Simulation summary

Within HSE06 with spin–orbit coupling, holes in AgZnPS4 in Pna21 is found to have a Seebeck coefficient at 900 K (doping 1e+18 per cm³) of 731 μV/K, a Seebeck coefficient at 900 K (doping 1e+19 per cm³) of 533 μV/K, a Seebeck coefficient at 900 K (doping 1e+20 per cm³) of 338 μV/K and a Seebeck coefficient at 900 K (doping 1e+21 per cm³) of 160 μV/K.
Holes in GaTe in R-3m was studied in HSE06 with spin–orbit coupling, where its Seebeck coefficient at 900 K (doping 1e+18 per cm³) equals 308 μV/K, its Seebeck coefficient at 900 K (doping 1e+19 per cm³) equals 303 μV/K and its Seebeck coefficient at 900 K (doping 1e+20 per cm³) equals 136 μV/K.
Within r2SCAN with spin–orbit coupling, electrons in rhombohedral B4C in R-3m is found to have a Seebeck coefficient at 900 K (doping 1e+18 per cm³) of -792 μV/K, a Seebeck coefficient at 900 K (doping 1e+19 per cm³) of -594 μV/K, a Seebeck coefficient at 900 K (doping 1e+20 per cm³) of -396 μV/K and a Seebeck coefficient at 900 K (doping 1e+21 per cm³) of -201 μV/K.
Within HSE06 with spin–orbit coupling, conduction electrons in tetragonal Sr$_3$CaSe$_4$ in No. 123 is found to have a Seebeck coefficient at 900 K (doping 1e+18 per cm³) of -628 μV/K, a Seebeck coefficient at 900 K (doping 1e+19 per cm³) of -431 μV/K, a Seebeck coefficient at 900 K (doping 1e+20 per cm³) of -238 μV/K and a Seebeck coefficient at 900 K (doping 1e+21 per cm³) of -79 μV/K.
Within HSE06 with spin–orbit coupling, electrons in chalcopyrite CdGeAs2 in I-42d is found to have a Seebeck coefficient at 900 K (doping 1e+18 per cm³) of -247 μV/K and a Seebeck coefficient at 900 K (doping 1e+19 per cm³) of -113 μV/K.
Within r2SCAN with spin–orbit coupling, p-type carriers in rhombohedral Mg$_2$ZnTeO$_6$ in No. 146 is found to have a Seebeck coefficient at 900 K (doping 1e+18 per cm³) of 860 μV/K, a Seebeck coefficient at 900 K (doping 1e+19 per cm³) of 661 μV/K, a Seebeck coefficient at 900 K (doping 1e+20 per cm³) of 463 μV/K and a Seebeck coefficient at 900 K (doping 1e+21 per cm³) of 265 μV/K.
Within HSE06 with spin–orbit coupling, electrons in Ca2(CN2)F2 in P-3m1 is found to have a Seebeck coefficient at 900 K (doping 1e+18 per cm³) of -597 μV/K, a Seebeck coefficient at 900 K (doping 1e+19 per cm³) of -399 μV/K, a Seebeck coefficient at 900 K (doping 1e+20 per cm³) of -209 μV/K and a Seebeck coefficient at 900 K (doping 1e+21 per cm³) of -56 μV/K.
Within HSE06 with spin–orbit coupling, holes in Ba2MgSbAs in Cmc21 is found to have a Seebeck coefficient at 900 K (doping 1e+18 per cm³) of 624 μV/K, a Seebeck coefficient at 900 K (doping 1e+19 per cm³) of 428 μV/K, a Seebeck coefficient at 900 K (doping 1e+20 per cm³) of 239 μV/K and a Seebeck coefficient at 900 K (doping 1e+21 per cm³) of 86 μV/K.
Within r2SCAN with spin–orbit coupling, p-type carriers in monoclinic InGeS$_3$ in No. 12 (remark: The undoped crystal's own electrons and holes change the coefficient by 10 μV/K or more up to 10¹⁹ per cm³ at 900 K, and the second set's often at heavier doping and lower temperature too. Those values hang on the gap, and on giving electrons and holes the same relaxation time. r2SCAN usually makes a gap too narrow. HSE06 gives these bands a gap of 1.41 eV) is found to have a Seebeck coefficient at 900 K (doping 1e+18 per cm³) of 20 μV/K, a Seebeck coefficient at 900 K (doping 1e+19 per cm³) of 498 μV/K, a Seebeck coefficient at 900 K (doping 1e+20 per cm³) of 320 μV/K and a Seebeck coefficient at 900 K (doping 1e+21 per cm³) of 124 μV/K.
Within HSE06 with spin–orbit coupling, electrons in Rb2CdCl4 in I4/mmm is found to have a Seebeck coefficient at 900 K (doping 1e+18 per cm³) of -559 μV/K, a Seebeck coefficient at 900 K (doping 1e+19 per cm³) of -363 μV/K and a Seebeck coefficient at 900 K (doping 1e+20 per cm³) of -180 μV/K.
Conduction electrons in orthorhombic MgHg$_2$S$_3$ in No. 36 was studied in HSE06 with spin–orbit coupling, where its Seebeck coefficient at 900 K (doping 1e+18 per cm³) equals -418 μV/K, its Seebeck coefficient at 900 K (doping 1e+19 per cm³) equals -228 μV/K and its Seebeck coefficient at 900 K (doping 1e+20 per cm³) equals -83 μV/K.
P-type carriers in rhombohedral SrGa$_2$P$_2$ in No. 166 was studied in r2SCAN with spin–orbit coupling (remark: The undoped crystal's own electrons and holes change the coefficient by 10 μV/K or more up to 10¹⁸ per cm³ at 600 K and up to 10¹⁹ at 900 K, and the second set's often at heavier doping and lower temperature too. Those values hang on the gap, and on giving electrons and holes the same relaxation time. r2SCAN usually makes a gap too narrow. HSE06 gives these bands a gap of 0.56 eV), where its Seebeck coefficient at 900 K (doping 1e+18 per cm³) equals 15 μV/K, its Seebeck coefficient at 900 K (doping 1e+19 per cm³) equals 122 μV/K and its Seebeck coefficient at 900 K (doping 1e+20 per cm³) equals 104 μV/K.
P-type carriers in hexagonal La(OH)$_3$ was studied in HSE06 with spin–orbit coupling, where its Seebeck coefficient at 900 K (doping 1e+18 per cm³) equals 701 μV/K, its Seebeck coefficient at 900 K (doping 1e+19 per cm³) equals 503 μV/K, its Seebeck coefficient at 900 K (doping 1e+20 per cm³) equals 309 μV/K and its Seebeck coefficient at 900 K (doping 1e+21 per cm³) equals 142 μV/K.
Electrons in Sb8Se9S3 in P-1 was studied in hybrid DFT (HSE06), where its Seebeck coefficient at 900 K (doping 1e+18 per cm³) equals -624 μV/K, its Seebeck coefficient at 900 K (doping 1e+19 per cm³) equals -426 μV/K, its Seebeck coefficient at 900 K (doping 1e+20 per cm³) equals -231 μV/K and its Seebeck coefficient at 900 K (doping 1e+21 per cm³) equals -66 μV/K.
Within r2SCAN with spin–orbit coupling, electrons in Hg4TeSeS2 in I-42m (remark: The undoped crystal's own electrons and holes change the coefficient by 10 μV/K or more up to 10¹⁸ per cm³ at 300 K, up to 10¹⁹ at 600 K and up to 10¹⁹ at 900 K, and the second set's often at heavier doping and lower temperature too. Those values hang on the gap, and on giving electrons and holes the same relaxation time. r2SCAN usually makes a gap too narrow) is found to have a Seebeck coefficient at 900 K (doping 1e+18 per cm³) of -42 μV/K, a Seebeck coefficient at 900 K (doping 1e+19 per cm³) of -61 μV/K and a Seebeck coefficient at 900 K (doping 1e+20 per cm³) of -69 μV/K.
Within r2SCAN with spin–orbit coupling, conduction electrons in monoclinic Cd$_2$Zn$_2$TeSe$_3$ in No. 5 is found to have a Seebeck coefficient at 900 K (doping 1e+18 per cm³) of -362 μV/K, a Seebeck coefficient at 900 K (doping 1e+19 per cm³) of -179 μV/K and a Seebeck coefficient at 900 K (doping 1e+20 per cm³) of -63 μV/K.
Within HSE06 with spin–orbit coupling, conduction electrons in rhombohedral InAl$_3$(BO$_3$)$_4$ in No. 155 is found to have a Seebeck coefficient at 900 K (doping 1e+18 per cm³) of -565 μV/K, a Seebeck coefficient at 900 K (doping 1e+19 per cm³) of -368 μV/K, a Seebeck coefficient at 900 K (doping 1e+20 per cm³) of -182 μV/K and a Seebeck coefficient at 900 K (doping 1e+21 per cm³) of -53 μV/K.
Within r2SCAN with spin–orbit coupling, conduction electrons in rhombohedral Cd$_4$ZnS$_5$ in No. 160 is found to have a Seebeck coefficient at 900 K (doping 1e+18 per cm³) of -412 μV/K, a Seebeck coefficient at 900 K (doping 1e+19 per cm³) of -222 μV/K and a Seebeck coefficient at 900 K (doping 1e+20 per cm³) of -81 μV/K.
Within r2SCAN with spin–orbit coupling, holes in CaAg2F8 in I422 is found to have a Seebeck coefficient at 900 K (doping 1e+18 per cm³) of 852 μV/K, a Seebeck coefficient at 900 K (doping 1e+19 per cm³) of 655 μV/K, a Seebeck coefficient at 900 K (doping 1e+20 per cm³) of 457 μV/K and a Seebeck coefficient at 900 K (doping 1e+21 per cm³) of 261 μV/K.
Conduction electrons in monoclinic SrSnGeO$_5$ in No. 15 was studied in r2SCAN with spin–orbit coupling, where its Seebeck coefficient at 900 K (doping 1e+18 per cm³) equals -503 μV/K, its Seebeck coefficient at 900 K (doping 1e+19 per cm³) equals -307 μV/K and its Seebeck coefficient at 900 K (doping 1e+20 per cm³) equals -132 μV/K.
Within r2SCAN with spin–orbit coupling, p-type carriers in hexagonal CaZnGe in No. 194 (remark: The undoped crystal's own electrons and holes change the coefficient by 10 μV/K or more up to 10²⁰ per cm³ at 300 K, up to 10²⁰ at 600 K and up to 10²⁰ at 900 K, and the second set's often at heavier doping and lower temperature too. Those values, of which some even have their sign reversed, hang on the overlap, and on giving electrons and holes the same relaxation time. r2SCAN can close a real gap. HSE06 gives these bands no gap) is found to have a Seebeck coefficient at 900 K (doping 1e+18 per cm³) of -26 μV/K, a Seebeck coefficient at 900 K (doping 1e+19 per cm³) of -24 μV/K and a Seebeck coefficient at 900 K (doping 1e+21 per cm³) of 40 μV/K.
Within r2SCAN with spin–orbit coupling, p-type carriers in monoclinic Ag$_2$GeF$_6$ in No. 14 (remark: The holes are so heavy that they may hop rather than move in bands, which the calculation assumes) is found to have a Seebeck coefficient at 900 K (doping 1e+18 per cm³) of 893 μV/K, a Seebeck coefficient at 900 K (doping 1e+19 per cm³) of 695 μV/K, a Seebeck coefficient at 900 K (doping 1e+20 per cm³) of 496 μV/K and a Seebeck coefficient at 900 K (doping 1e+21 per cm³) of 298 μV/K.
Conduction electrons in orthorhombic Sr$_3$In$_4$Pb in No. 63 was studied in r2SCAN with spin–orbit coupling (remark: The undoped crystal's own electrons and holes change the coefficient by 10 μV/K or more up to 10²¹ per cm³ at 300 K, up to 10²¹ at 600 K and up to 10²¹ at 900 K, and the second set's often at heavier doping and lower temperature too. Those values, of which some even have their sign reversed, hang on the overlap, and on giving electrons and holes the same relaxation time. r2SCAN can close a real gap. HSE06 gives these bands no gap), where its Seebeck coefficient at 900 K (doping 1e+18 per cm³) equals 5 μV/K, its Seebeck coefficient at 900 K (doping 1e+19 per cm³) equals 5 μV/K, its Seebeck coefficient at 900 K (doping 1e+20 per cm³) equals 2 μV/K and its Seebeck coefficient at 900 K (doping 1e+21 per cm³) equals -18 μV/K.
Conduction electrons in monoclinic La$_2$AuP$_2$O in No. 12 was studied in HSE06 with spin–orbit coupling, where its Seebeck coefficient at 900 K (doping 1e+18 per cm³) equals -29 μV/K, its Seebeck coefficient at 900 K (doping 1e+19 per cm³) equals -64 μV/K, its Seebeck coefficient at 900 K (doping 1e+20 per cm³) equals -196 μV/K and its Seebeck coefficient at 900 K (doping 1e+21 per cm³) equals -86 μV/K.
P-type carriers in trigonal Li$_2$BaMg(PO$_4$)$_2$ in No. 147 was studied in HSE06 with spin–orbit coupling, where its Seebeck coefficient at 900 K (doping 1e+18 per cm³) equals 864 μV/K, its Seebeck coefficient at 900 K (doping 1e+19 per cm³) equals 665 μV/K, its Seebeck coefficient at 900 K (doping 1e+20 per cm³) equals 467 μV/K and its Seebeck coefficient at 900 K (doping 1e+21 per cm³) equals 268 μV/K.
Electrons in KLiBeF4 in P63 was studied in HSE06 with spin–orbit coupling, where its Seebeck coefficient at 900 K (doping 1e+18 per cm³) equals -581 μV/K, its Seebeck coefficient at 900 K (doping 1e+19 per cm³) equals -384 μV/K and its Seebeck coefficient at 900 K (doping 1e+20 per cm³) equals -195 μV/K.
Within r2SCAN with spin–orbit coupling, p-type carriers in monoclinic CuPSe$_4$ in No. 15 (remark: The undoped crystal's own electrons and holes change the coefficient by 10 μV/K or more up to 10¹⁸ per cm³ at 600 K and up to 10²⁰ at 900 K, and the second set's often at heavier doping and lower temperature too. Those values, of which some even have their sign reversed, hang on the gap, and on giving electrons and holes the same relaxation time. r2SCAN usually makes a gap too narrow. HSE06 gives these bands a gap of 1.24 eV) is found to have a Seebeck coefficient at 900 K (doping 1e+18 per cm³) of -234 μV/K, a Seebeck coefficient at 900 K (doping 1e+19 per cm³) of -20 μV/K, a Seebeck coefficient at 900 K (doping 1e+20 per cm³) of 374 μV/K and a Seebeck coefficient at 900 K (doping 1e+21 per cm³) of 206 μV/K.
Holes in Ag6Te2Se in C2/m was studied in r2SCAN with spin–orbit coupling (remark: The undoped crystal's own electrons and holes change the coefficient by 10 μV/K or more up to 10¹⁹ per cm³ at 300 K, up to 10²⁰ at 600 K and up to 10²⁰ at 900 K, and the second set's often at heavier doping and lower temperature too. Those values, of which some even have their sign reversed, hang on the gap, and on giving electrons and holes the same relaxation time. r2SCAN usually makes a gap too narrow. HSE06 gives these bands a gap of 0.07 eV), where its Seebeck coefficient at 900 K (doping 1e+18 per cm³) equals -46 μV/K, its Seebeck coefficient at 900 K (doping 1e+19 per cm³) equals -15 μV/K, its Seebeck coefficient at 900 K (doping 1e+20 per cm³) equals 163 μV/K and its Seebeck coefficient at 900 K (doping 1e+21 per cm³) equals 103 μV/K.
Within HSE06 with spin–orbit coupling, conduction electrons in rhombohedral Na$_2$Sn(OH)$_6$ in No. 148 is found to have a Seebeck coefficient at 900 K (doping 1e+18 per cm³) of -535 μV/K, a Seebeck coefficient at 900 K (doping 1e+19 per cm³) of -338 μV/K and a Seebeck coefficient at 900 K (doping 1e+20 per cm³) of -156 μV/K.
P-type carriers in rhombohedral Ca$_4$NiO$_6$ in No. 167 was studied in r2SCAN+U with spin–orbit coupling (remark: The holes are so heavy that they may hop rather than move in bands, which the calculation assumes), where its Seebeck coefficient at 900 K (doping 1e+18 per cm³) equals 893 μV/K, its Seebeck coefficient at 900 K (doping 1e+19 per cm³) equals 697 μV/K, its Seebeck coefficient at 900 K (doping 1e+20 per cm³) equals 499 μV/K and its Seebeck coefficient at 900 K (doping 1e+21 per cm³) equals 301 μV/K.
Within r2SCAN with spin–orbit coupling, conduction electrons in rhombohedral Sr$_2$NI in No. 166 is found to have a Seebeck coefficient at 900 K (doping 1e+18 per cm³) of -671 μV/K, a Seebeck coefficient at 900 K (doping 1e+19 per cm³) of -474 μV/K, a Seebeck coefficient at 900 K (doping 1e+20 per cm³) of -279 μV/K and a Seebeck coefficient at 900 K (doping 1e+21 per cm³) of -112 μV/K.
Electrons in ZnRh2O4 in Fd-3m was studied in HSE06 with spin–orbit coupling, where its Seebeck coefficient at 900 K (doping 1e+18 per cm³) equals -722 μV/K, its Seebeck coefficient at 900 K (doping 1e+19 per cm³) equals -524 μV/K, its Seebeck coefficient at 900 K (doping 1e+20 per cm³) equals -328 μV/K and its Seebeck coefficient at 900 K (doping 1e+21 per cm³) equals -147 μV/K.